Calculated properties

- rhombohedral ScSbSe$_{3}$ [R3m]: r²SCAN+rVV10 shifted to the HSE06 gap refractive index for 589 nm light polarised normal to the c axis 4.63, c-axis refractive index at 589 nm 4.31
- amorphous Zr60Ti40 oxide: r²SCAN+rVV10 (remark: a learned potential made the glass) ion-clamped dielectric constant 4.96, static dielectric constant κ 24.7
- tetragonal Ga$_{2}$HfFeMn [I$\bar{4}$m2]: PBEsol (remark: without LO-TO splitting) highest phonon wavenumber at q = 0 (without LO–TO splitting) 296 cm^-1
- triclinic PtCo$_{5}$MoTa [P1]: PET-OMat-S (machine-learned potential) isotropic shear modulus μ (Hill approximation) 118.5 GPa, aggregate Young's modulus Y (VRH) 304.0 GPa, maximum phonon frequency at Γ (simulation cell) 281.0 cm^-1, configurational energy (Amm2 ordering taken as zero) 0.212 meV per atom, Poisson's ratio (Hill) 0.282, longitudinal sound velocity v$_{l}$ (polycrystalline) 5.533 km s⁻¹
- tetragonal Pd$_{2}$Nb [I4/mmm]: HSE06 density of electronic states g(E) within roughly 0.2 eV on either side of the Fermi level 0.389 states/eV per atom, average band velocity magnitude at E$_{F}$ 5.235 10⁵ m/s
- orthorhombic Hf$_{3}$MgN$_{4}$ [Cmmm], (021) face: the study of adsorption in HSE06 (starting from r²SCAN's structures) DFT-HSE06 adsorption energy of atomic hydrogen -0.33 eV, DFT-HSE06 adsorption energy of atomic chlorine -2.32 eV, hydrogen adsorption energy minus chlorine adsorption energy with the HSE06 hybrid functional 1.99 eV
- Cs4AuBr2Cl [P2/m]: r²SCAN+rVV10 E_above_hull 61 meV per atom, cohesive energy 3.03 eV/atom, crystallographic density D$_{x}$ 4.24 g/cc, SOC-corrected formation energy -1.617 eV/atom
- KDySiSe4 [P21, #4]: r²SCAN+rVV10 electron effective mass m* 1.10 mₑ
- calcite-type AlBO$_{3}$: r²SCAN conduction-band Fröhlich electron–phonon coupling constant 2.40, polaron binding energy E$_{pol}$ (electron) 266 meV, electron polaron effective mass 1.6 mₑ, hole Fröhlich coupling constant 3.28, E$_{bind}$ of the hole polaron 367 meV, polaron effective mass m$_{p}$* (holes) 4.2 mₑ
- CoNi2Ga [P4/mmm], -3% biaxial strain in the (001) plane: r²SCAN strain perpendicular to the (001) plane 3.637 %
- Ce2BiN [P4/nmm]: r²SCAN+rVV10 ρ × λ (worst axis) 425 ×10⁻¹⁶ Ω m², transport spin polarization -15 %
- monoclinic Pb$_{2}$O$_{3}$ [P2$_{1}$/c]: r²SCAN mean Bader atomic volume of lead 18.1 Å3, mean Bader atomic volume of oxygen 14.0 Å3
- MoPtPd [Imm2]: PBEsol+DMFT maximum dynamically screened moment of a d shell in the paramagnetic state 0.143 μ_B, maximum equal-time d-shell moment 1.810 μ_B, quasiparticle mass renormalisation 1.116
- triclinic Ir$_{2}$Ni$_{5}$W$_{2}$ [P$\bar{1}$]: r²SCAN number of electrons in occupied 5d states per W atom 5.0, occupied W 5d band center relative to the Fermi level -3.54 eV, number of electrons in occupied 3d states per Ni atom 8.8, occupied Ni 3d band center relative to the Fermi level -2.06 eV, number of electrons in occupied 5d states per Ir atom 7.9, occupied Ir 5d band center relative to the Fermi level -3.86 eV
- Zr6AuGa [Pm-3]: r²SCAN (remark: metallic, and in good metals electrons carry most of the heat) electronic thermal conductivity from the Wiedemann–Franz law at room temperature 13 W/(m K), bulk/shear modulus ratio 1.91, longitudinal sound velocity 4.85 km s⁻¹, shear wave velocity 2.69 km s⁻¹, Debye sound velocity v$_{D}$ 3.00 km s⁻¹, θ$_{D}$ 325 K, minimum lattice thermal conductivity 0.75 W/(m K)
- ErPd2Sn [Fm-3m], (110) surface, 7.1 Å film: PBEsol surface energy 1.0 J m-2